Crystal & Space group & Theory & Cell volume (hexagonal axes, Z = 3) [Å³] & Volume per atom [Å³] \\
\hline
rhombohedral Lu$_{2}$GeSe & R-3m, #166 & r2SCAN+D3(BJ)-ATM & 276.3 & 23.02 \\